barium manganese iron oxide BaMnFe3O7 (space group P2_1) by r2SCAN+U → ρ_calc 4.90 g/cc, energy relative to competing phases 11 meV per atom
K2NiAs2 (space group Cmcm) by GGA-PBE → ρ_calc 3.36 g/cc, energy relative to competing phases 125 meV per atom, cohesion energy 2.79 eV per atom, DOS(E_F) 0.656 per eV per atom
BaSbBr (space group Pnma) by GGA-PBE → ρ_calc 5.03 g/cc, energy relative to competing phases 51 meV per atom, cohesion energy 3.44 eV per atom
tin(II) chloride fluoride (space group Pnma) by r2SCAN+rVV10 → ρ_calc 4.63 g/cc, energy relative to competing phases 18 meV per atom, cohesion energy 3.73 eV per atom
thorium dodecaboride (space group Fm-3m) by r²SCAN → ρ_calc 5.48 g/cc, energy relative to competing phases 27 meV per atom, cohesion energy 6.43 eV per atom, DOS(E_F) 0.12 per eV per atom
Zn4SbBr5 (space group Pmm2) by r2SCAN+rVV10 → ρ_calc 4.51 g/cc, energy relative to competing phases 42 meV per atom, cohesion energy 2.42 eV per atom
Ac2BeO4 (space group Pnma) by r²SCAN → ρ_calc 9.15 g/cc, cohesion energy 6.59 eV per atom
Na2CoOTe (space group Ima2) by r²SCAN → ρ_calc 4.63 g/cc, energy relative to competing phases 144 meV per atom, cohesion energy 3.41 eV per atom
radium lead oxide RaPbO3 (space group Pm-3m) by r²SCAN → ρ_calc 9.80 g/cc, energy relative to competing phases -26 meV per atom, cohesion energy 4.41 eV per atom, DOS(E_F) 0.12 per eV per atom
lead rhenium technetium oxide Pb2ReTcO6 (space group Fm-3m) by r²SCAN → ρ_calc 10.37 g/cc, energy relative to competing phases 63 meV per atom, cohesion energy 5.08 eV per atom
uranium ruthenium boride URu3B2 (space group P6/mmm) by r²SCAN → ρ_calc 12.09 g/cc, cohesion energy 6.65 eV per atom, DOS(E_F) 0.54 per eV per atom
Sn2TeSe (space group P4/mmm) by GGA-PBEsol → ρ_calc 6.427 g/cc, average nearest-neighbor distance 3.060 Å, average nearest-neighbor distance around Te (CN = 6) 3.061 Å, average nearest-neighbor distance around Se (CN = 6) 3.061 Å
lanthanum iodide La2I3 (space group C2/m) by r2SCAN+rVV10 → ρ_calc 5.42 g/cc, energy relative to competing phases 91 meV per atom, cohesion energy 3.98 eV per atom
potassium silver gold bromide K2AgAuBr6 (space group P2_1/c) by r2SCAN+rVV10 → ρ_calc 4.65 g/cc, energy relative to competing phases 4 meV per atom, cohesion energy 2.75 eV per atom
copper silver selenide (space group P4/nmm) by r²SCAN → ρ_calc 7.90 g/cc, energy relative to competing phases 52 meV per atom, cohesion energy 3.20 eV per atom, DOS(E_F) 0.07 per eV per atom; vs measured: density = 7.91 g/cm³ (tetragonal)
lithium iridium arsenide LiIrAs2 (space group Pnnm) by r²SCAN → ρ_calc 9.48 g/cc, cohesion energy 4.14 eV per atom
Sr2SnS4 (space group Ama2) by GGA-PBE → ρ_calc 3.60 g/cc, energy relative to competing phases 28 meV per atom, cohesion energy 4.07 eV per atom; vs measured: Sr2SnS4 (orthorhombic): density = 3.76 g/cm³ (X-ray density)
Cr3O8 (space group P-1) by r²SCAN → ρ_calc 3.14 g/cc, cohesion energy 4.80 eV per atom
rubidium potassium cadmium oxide Rb3K7Cd3O8 (space group Cm) by r²SCAN → ρ_calc 3.87 g/cc, cohesion energy 2.83 eV per atom
ferrotapiolite (iron(II) tantalate) by GGA-PBE → ρ_calc 8.02 g/cc, cohesion energy 6.86 eV per atom; vs measured: density = 7.8 g/cm³ (skogbolite, tetragonal, specific gravity of mineral)
cesium tantalum sulfide CsTaS3 (space group Cmc2_1) by r2SCAN+rVV10 → ρ_calc 4.89 g/cc, energy relative to competing phases -47 meV per atom, cohesion energy 5.04 eV per atom
SbAsS2I2 (space group Pmc2_1), 2/2 superlattice by r2SCAN+D3(BJ) → ρ_calc 4.926 g/cc, average nearest-neighbor distance 2.585 Å, cell length a 3.970 Å, length of lattice vector b 10.14 Å, c 8.620 Å, average nearest-neighbor distance around Sb (CN = 3) 2.611 Å
rubidium ferrite (space group P6_322) by r2SCAN+U → ρ_calc 4.17 g/cc, energy relative to competing phases 82 meV per atom
LuSBr (space group Pmmn) by rev-vdW-DF2 → ρ_calc 5.72 g/cc, energy relative to competing phases -14 meV per atom; vs measured: density = 5.67 g/cm³ (FeOCl type, X-ray density)